Simulation summary

r2SCAN meta-GGA gives Ni₃Co₄V₂ in #12 an elastic constant C11 of 318 GPa, an elastic constant C12 of 171 GPa, an elastic constant C13 of 111 GPa, an elastic constant C22 of 269 GPa, an elastic constant C23 of 162 GPa and an elastic constant C33 of 315 GPa.

r²SCAN+rVV10 gives Sr₄Te₃Se in #13 an elastic constant C44 of 32.9 GPa, an elastic constant C55 of 33.0 GPa, an elastic constant C66 of 25.3 GPa, an elastic constant C15 of -10.9 GPa, an elastic constant C25 of 10.8 GPa and an elastic constant C35 of 0.0 GPa.

r²SCAN+rVV10 predicts that C₁₅H₂₂AlNO in #2 has an elastic constant C11 of 15.3 GPa, an elastic constant C12 of 5.6 GPa, an elastic constant C13 of 3.7 GPa, an elastic constant C22 of 20.5 GPa, an elastic constant C23 of 8.6 GPa and an elastic constant C33 of 32.0 GPa.

r2SCAN meta-GGA gives Y₅LaP₆ in #12 an elastic constant C44 of 71.8 GPa, an elastic constant C55 of 71.6 GPa, an elastic constant C66 of 59.4 GPa, an elastic constant C15 of -17.0 GPa, an elastic constant C25 of 16.7 GPa and an elastic constant C35 of -0.1 GPa.

r2SCAN meta-GGA gives MgNbAu2 in P4/mmm an elastic constant C11 of 171 GPa, an elastic constant C12 of 102 GPa, an elastic constant C13 of 118 GPa, an elastic constant C33 of 160 GPa, an elastic constant C44 of 84.4 GPa and an elastic constant C66 of 48.9 GPa.

r2SCAN meta-GGA gives La3Zn4Al2 in C2/m an elastic constant C46 of -4.8 GPa.

r2SCAN meta-GGA gives Y3Mg3PdCuAl in P-6 an elastic constant C11 of 91.3 GPa, an elastic constant C12 of 41.6 GPa, an elastic constant C13 of 58.9 GPa, an elastic constant C33 of 84.7 GPa and an elastic constant C44 of 45.0 GPa.

r²SCAN+rVV10 predicts that RuInF₆ in #12 has an elastic constant C44 of 9.9 GPa, an elastic constant C55 of 95.5 GPa, an elastic constant C66 of 6.3 GPa, an elastic constant C15 of -25.5 GPa, an elastic constant C25 of 18.6 GPa and an elastic constant C35 of 3.5 GPa.

r2SCAN meta-GGA predicts that Y3HfZr2N6 in C2/m has an elastic constant C11 of 421 GPa, an elastic constant C12 of 108 GPa, an elastic constant C13 of 121 GPa, an elastic constant C22 of 422 GPa, an elastic constant C23 of 122 GPa and an elastic constant C33 of 419 GPa.

r2SCAN meta-GGA predicts that CrCuBaSe₃ in #11 has an elastic constant C11 of 62.3 GPa, an elastic constant C12 of 34.2 GPa, an elastic constant C13 of 39.8 GPa, an elastic constant C22 of 118 GPa, an elastic constant C23 of 27.8 GPa and an elastic constant C33 of 103 GPa.

r²SCAN+rVV10 predicts that C₄H₆CdO₆ in #2 has an elastic constant C45 of -2.3 GPa, an elastic constant C46 of -10.1 GPa and an elastic constant C56 of 3.8 GPa.

r2SCAN meta-GGA gives CuRh₂Ca₂Si₃ in #38 an elastic constant C11 of 220 GPa, an elastic constant C12 of 70.9 GPa, an elastic constant C13 of 69.7 GPa, an elastic constant C22 of 180 GPa, an elastic constant C23 of 70.0 GPa and an elastic constant C33 of 199 GPa.

r2SCAN meta-GGA gives CuRh₂La₂ in #71 an elastic constant C11 of 132 GPa, an elastic constant C12 of 79.4 GPa, an elastic constant C13 of 76.8 GPa, an elastic constant C22 of 135 GPa, an elastic constant C23 of 56.3 GPa and an elastic constant C33 of 155 GPa.

r2SCAN meta-GGA predicts that ZnCaBaS₃ in #63 (remark: elastically unstable) has an elastic constant C44 of -6.2 GPa, an elastic constant C55 of 32.0 GPa and an elastic constant C66 of 36.7 GPa.

r2SCAN meta-GGA predicts that WFePt2 in P4/mmm has an elastic constant C11 of 535 GPa, an elastic constant C12 of 63.4 GPa, an elastic constant C13 of 170 GPa, an elastic constant C33 of 394 GPa, an elastic constant C44 of 132 GPa and an elastic constant C66 of 76.5 GPa.

r2SCAN meta-GGA predicts that SnAu₂Sr₂ in #71 has an elastic constant C44 of 17.1 GPa, an elastic constant C55 of 27.3 GPa and an elastic constant C66 of 30.7 GPa.

r²SCAN+U predicts that NiCr₃P₄O₁₆ in #6 has an elastic constant C44 of 69.0 GPa, an elastic constant C55 of 60.1 GPa, an elastic constant C66 of 58.2 GPa, an elastic constant C15 of 0.9 GPa, an elastic constant C25 of -0.1 GPa and an elastic constant C35 of 6.0 GPa.

r2SCAN meta-GGA predicts that Ca5YIn6 in Immm has an elastic constant C11 of 86.2 GPa, an elastic constant C12 of 34.7 GPa, an elastic constant C13 of 2.9 GPa, an elastic constant C22 of 54.1 GPa, an elastic constant C23 of 35.5 GPa and an elastic constant C33 of 86.5 GPa.

r2SCAN meta-GGA gives Pd3PtGe4 in Pm an elastic constant C46 of -0.9 GPa.

r2SCAN meta-GGA gives Ba6Ga5N in R-3c an elastic constant C11 of 52.5 GPa, an elastic constant C12 of 20.9 GPa, an elastic constant C13 of 16.6 GPa, an elastic constant C33 of 55.6 GPa, an elastic constant C44 of 18.6 GPa and an elastic constant C14 of 3.3 GPa.

r2SCAN meta-GGA predicts that Al₃W in #12 has an elastic constant C11 of 321 GPa, an elastic constant C12 of 111 GPa, an elastic constant C13 of 54.8 GPa, an elastic constant C22 of 266 GPa, an elastic constant C23 of 95.9 GPa and an elastic constant C33 of 302 GPa.

r2SCAN meta-GGA predicts that CrVAs₄ in #8 has an elastic constant C46 of 10.7 GPa.

r²SCAN+rVV10 predicts that CaN₃H₁₃B₂ in #14 has an elastic constant C44 of 5.6 GPa, an elastic constant C55 of 7.8 GPa, an elastic constant C66 of 8.6 GPa, an elastic constant C15 of 0.2 GPa, an elastic constant C25 of 1.7 GPa and an elastic constant C35 of 0.3 GPa.

r2SCAN meta-GGA predicts that Cu₂Eu in #74 has an elastic constant C44 of 28.7 GPa, an elastic constant C55 of 36.6 GPa and an elastic constant C66 of 22.2 GPa.

r2SCAN meta-GGA gives GaInZn₂Sr in #44 an elastic constant C44 of 39.4 GPa, an elastic constant C55 of 40.6 GPa and an elastic constant C66 of 29.6 GPa.

r²SCAN+rVV10 predicts that Ba2MnScTe5 in Cmc21 has an elastic constant C44 of 8.1 GPa, an elastic constant C55 of 27.7 GPa and an elastic constant C66 of 18.4 GPa.

r2SCAN meta-GGA predicts that GaSc₃ in #194 has an elastic constant C11 of 120 GPa, an elastic constant C12 of 46.7 GPa, an elastic constant C13 of 43.1 GPa, an elastic constant C33 of 128 GPa and an elastic constant C44 of 48.9 GPa.

r2SCAN meta-GGA predicts that CoCrGe in #194 has an elastic constant C11 of 319 GPa, an elastic constant C12 of 141 GPa, an elastic constant C13 of 90.3 GPa, an elastic constant C33 of 233 GPa and an elastic constant C44 of 39.0 GPa.

r²SCAN+rVV10 gives C11H8O4 in P-1 an elastic constant C44 of 15.8 GPa, an elastic constant C55 of 8.4 GPa, an elastic constant C66 of 10.1 GPa, an elastic constant C14 of 2.3 GPa, an elastic constant C15 of 0.5 GPa and an elastic constant C16 of -0.2 GPa.

r²SCAN+rVV10 predicts that Ag₅AsSe₄ in #1 has an elastic constant C24 of -0.4 GPa, an elastic constant C25 of -5.3 GPa, an elastic constant C26 of -7.5 GPa, an elastic constant C34 of -1.8 GPa, an elastic constant C35 of -7.3 GPa and an elastic constant C36 of 0.1 GPa.

r2SCAN meta-GGA predicts that Al₅La₄Br₂ in #65 has an elastic constant C44 of 33.1 GPa, an elastic constant C55 of 48.9 GPa and an elastic constant C66 of 26.0 GPa.

r2SCAN meta-GGA gives Zn4Ga3Al in C2/m an elastic constant C11 of 111 GPa, an elastic constant C12 of 54.7 GPa, an elastic constant C13 of 58.1 GPa, an elastic constant C22 of 127 GPa, an elastic constant C23 of 39.5 GPa and an elastic constant C33 of 98.8 GPa.